DFT results

Formula  Space group  Method  Cell volume V [Å³]  Number of atoms in the cell
PtGe  P63mc  rev-vdW-DF2  71.17  4